Crystal	Space group	Case	Method	Log10 of Li's tracer diffusion coefficient (or its upper limit) at 700 K with 2% of its sites empty, in dynamics under a universal potential [cm²/s]	Log10 of Li's ionic conductivity (or its upper limit) at 700 K with 2% of its sites empty, in dynamics under a universal potential [S/cm]
orthorhombic Li₂SiS₃	Cmc2₁, no. 36	element: Li, temperature: 700, vacancies: 2	PET-MAD, by classical dynamics	-5.97	-1.17